Simulation summary

Formula  Symmetry  Case  Functional  Remark  Result
GdB₆ on a 4H-SiC (0001̄) substrate  -  -  r²SCAN with HSE06 band edges  this method failed its lab check; 4f levels left out  electron barrier 2.85 eV; hole barrier 0.29 eV
ScRu3Al2  Cmmm  -  r2SCAN  -  states at the Fermi level per eV per atom of its element (Sc 3d) 0.27; states at the Fermi level per eV per atom of its element (Ru 4d) 1.29; states at the Fermi level per eV per atom of its element (Al 3p) 0.23
ZnHgTi₂O₆  R3, #146  +2.4% axial strain along [0001] at fixed cross-section  HSE06  -  calculated band gap 3.84 eV
RbFeF3  Cmmm  -  r²SCAN+U  without LO-TO splitting  top optical phonon 412 cm-1
Cu₃(PO₄)₂·H₂O  C2/c, #15  -  r2SCAN  -  energy above hull 1 meV/atom; cohesive energy 4.60 eV/atom; density 4.07 g/cm³
substitutional Te on the As or P site at the In₀.₅Ga₀.₅As/InP(001) heterointerface  -  1.43×10¹⁴ cm⁻²  r2SCAN  -  energy relative to the main interface site (in place of P, in the interior of InP) 0.11 eV; energy relative to the main interface site (in place of P, in the sixth atomic layer of InP) 0.10 eV; energy relative to the main interface site (in place of P, in the fourth atomic layer of InP) 0.07 eV; energy relative to the main interface site (in place of P, in the second atomic layer of InP) 0.03 eV; energy relative to the main interface site (in place of As, in the first atomic layer of In0.5Ga0.5As) 0.00 eV; energy relative to the main interface site (in place of As, in the interior of In0.5Ga0.5As) -0.09 eV
C16H12O2  P21  -  r²SCAN+rVV10  -  volume 9.4 Å³/atom
MnFe₃Co₃Pt  P4mm, #99  -  TM  not the ground state  calculated band gap 0.00 eV
Sr₂CaO₃  P3̄m1, #164  -0.5% isotropic strain within the (0001) plane  rigid-ion Morse (force field)  without LO-TO splitting  top optical phonon 510 cm-1
Hf₄GeC₂Bi  P6̄m2, #187  -  r2SCAN  -  band centre from the Fermi level (filled shells, C 2p) -3.90 eV; electrons per atom (filled shells, Bi 6s) 1.7; band centre from the Fermi level (filled shells, Bi 6s) -11.89 eV; electrons per atom (filled shells, Bi 6p) 3.4; band centre from the Fermi level (filled shells, Bi 6p) -3.94 eV
GaSe  C2/m, #12  antimony-on-selenium substitution (SbSe), on the 4i (0.34, 0, 0.32) site  r²SCAN+rVV10 with HSE06 band edges  further charges may be stable  unpaired electrons (charge 0) 1; unpaired electrons (charge -1) 0.00
LaBiMn₂O₆  Pmc2₁, #26  -  r²SCAN+U  -  mean Bader basin volume (La) 17.4 Å³; mean Bader basin volume (Bi) 16.7 Å³; mean Bader basin volume (Mn) 7.8 Å³; mean Bader basin volume (O) 12.2 Å³
PdSi₆  P3m1, #156  -  r2SCAN  -  energy of formation -0.11 eV/atom
BaCaGa₄O₈  Imm2, #44  -  r2SCAN  signs depend on the cell's orientation  piezoelectric stress coefficient (e15) 0.28 C/m²; piezoelectric stress coefficient (e24) -0.02 C/m²; piezoelectric stress coefficient (e31) 0.12 C/m²; piezoelectric stress coefficient (e32) 0.18 C/m²; piezoelectric stress coefficient (e33) -1.22 C/m²
WNi₃Cd₂  P4/mmm, #123  -  r2SCAN  -  energy of formation 0.09 eV/atom
Ti₂CSi  Imm2, #44  -  PET-MAD-S 1.6 (machine-learned potential)  without LO-TO splitting  top optical phonon 650 cm-1
amorphous Si₀.₃₆₃₆N₀.₁₈₁₈O₀.₄₅₄₅  -  oxygen self-interstitial (Oᵢ), average over sites  HSE06  this method failed its lab check in oxides; a learned potential made the glass; HSE06 spreads holes too much in silica  transition level above valence band (+1/0) 0.56 eV; transition level below conduction band (+1/0) 4.90 eV; transition level above valence band (0/-1) 2.87 eV; transition level below conduction band (0/-1) 2.59 eV; transition level above valence band (-1/-2) 2.36 eV; transition level below conduction band (-1/-2) 3.10 eV
Ba₂FeTaO₆  P4/mmm, #123  +1.6% isotropic strain within the (001) plane  PET-OMat-S (machine-learned potential)  not the ground state  volume 14.1 Å³/atom
C11H18O3S2  C2  -  r²SCAN+rVV10  -  nearest neighbours (C–H) 1.09 Å; nearest neighbours (C–O) 1.21 Å; nearest neighbours (C–C) 1.52 Å; nearest neighbours (C–S) 1.81 Å
Ba2CaAl2As4  C2/m  Ca on Ba's site, in the growth that favours it most  r²SCAN+rVV10 with HSE06 band edges  -  formation energy with Fermi level at valence band top (charge 0) 0.39 eV
GaAlB2N4  R3m  +0.5% biaxial strain in the (0001) plane  r2SCAN  -  lowest optical phonon at the zone centre (negative if imaginary) 140.2 cm⁻¹; mean lattice thermal conductivity at 300 K 15.57 W/(m K); lattice thermal conductivity across the c axis at 300 K 17.19 W/(m K); mean lattice thermal conductivity at 300 K with a single isotope of each element 15.90 W/(m K)
La₂LuY₃Bi₆  C2/m, #12  -  SOGGA  -  energy of formation -0.93 eV/atom
V₄GaGeN₂  P6̄m2, #187  -  r2SCAN  -  interband ε2 (0.5 eV) 69; interband ε2 (0.75 eV) 67; interband ε2 (1 eV) 48; interband ε2 (1.25 eV) 39; interband ε2 (1.5 eV) 24; interband ε2 (2 eV) 15
In₃CrZr₃S₈  P2₁/m, #11  -  r2SCAN  -  states at the Fermi level per eV per atom of its element (In 5s) 0.046; states at the Fermi level per eV per atom of its element (In 5p) 0.54; states at the Fermi level per eV per atom of its element (Cr 3d) 0.82; states at the Fermi level per eV per atom of its element (Zr 4d) 0.95; states at the Fermi level per eV per atom of its element (S 3p) 0.10
Si3Sb4  P63/m  -  PET-OMat-S (machine-learned potential)  -  lowest optical phonon at the zone centre (negative if imaginary) -55.35 cm⁻¹
MgZrN₂  Pnma, #62  at 600 kelvin  r2SCAN  -  lattice thermal conductivity 10 W/(m K); isotopically pure lattice thermal conductivity 10 W/(m K); lattice thermal conductivity in 100 nm grains 6.2 W/(m K); lattice thermal diffusivity 3.5 mm²/s; isochoric heat capacity 2.87 MJ/(m³ K); heat capacity weighted anharmonic linewidth percent of frequency 2.6
sulvanite Cu₃NbTe₄  -  fluorine-on-tellurium substitution (FTe)  r²SCAN+rVV10 with HSE06 band edges  further charges may be stable  transition level above valence band (+1/0) 1.23 eV; transition level below conduction band (+1/0) 0.30 eV
Tl2Ag2GeTe4  Fmm2  -  r²SCAN+rVV10  -  calculated band gap 0.30 eV
Na₂ZrSiO₅  P2₁/c, #14  -  r2SCAN  -  electron density of states mass 0.71 m_e; effective density of conduction states at 300 K 1.5e+19 per cm³; distance to the next conduction band 0.11 eV; hole mass 1.7 m_e; hole density of states mass 7.1 m_e; effective density of valence states at 300 K 4.8e+20 per cm³
NaRhGa  P4/nmm, #129  -  LDA+U  -  density of states within about 0.2 eV of the Fermi level 0.349 states/eV per atom
antiperovskite Sc₃TlC  -  -  r²SCAN with spin–orbit coupling  The undoped crystal's own electrons and holes change the coefficient by 10 μV/K or more up to 10²⁰ per cm³ at 300 K, up to 10²⁰ at 600 K and up to 10²¹ at 900 K, and the second set's often at heavier doping and lower temperature too. Those values, of which some even have their sign reversed, hang on the overlap, and on giving electrons and holes the same relaxation time. r2SCAN can close a real gap. HSE06 gives these bands no gap  undoped Seebeck coefficient (300 K) -33 μV/K; undoped Seebeck coefficient (600 K) -1 μV/K; undoped Seebeck coefficient (900 K) 7 μV/K
Gd₂Ni₈GaGe  Immm, #71  -  PET-OMat-S (machine-learned potential)  -  shear modulus (Hill average) 60.50 GPa; Young's modulus (Hill average) 157.8 GPa; Poisson's ratio (Hill average) 0.304; longitudinal speed of sound in a polycrystal 4.885 km/s; transverse speed of sound in a polycrystal 2.591 km/s; elastic Debye temperature 355.8 K